Computed values

compound, space group, case, functional, result
Zn5Ir5La2, No. 47, -, r2SCAN, modulus of elasticity in shear 68.5 GPa; E-modulus 179 GPa; transverse contraction ratio 0.31; mass density 12.5 g/cm³; bulk modulus 157 GPa; elastic anisotropy index Aᵁ 0.16
Sr7V8O24, Pm-3m, "double counting: following, bands: pbesol, kelvin: 600", PBEsol+DMFT at 600 K, relative DMFT spectral weight of the magnetic ions at the poorer gap edge (taken as 0 for no gap or a gap set by a wide band) 0.00 %; quasi-particle weight from dynamical mean-field theory 0.69
NiAlCrO4, P41, -, r2SCAN, mean Ni spin moment together with the spin it induces in its surroundings 1.92 Bohr magnetons; mean Cr spin moment together with the spin it induces in its surroundings 2.92 Bohr magnetons
ZnAu3Y4, No. 123, -2% (001) biaxial strain, r2SCAN+SOC, average volume per atom 22.4 Å^3/atom